First-principles data

Mg₃Y₄Sn (space group R3̄m); PET-OMAD-S (machine-learned potential); volume of the conventional unit cell (hexagonal axes, 24 atoms) 622.1 Å³
hafnium silicate (space group P2₁); SevenNet-0 (machine-learned potential); volume of the conventional unit cell 516.9 Å³; number of formula units Z 4; volume per atom 21.54 Å³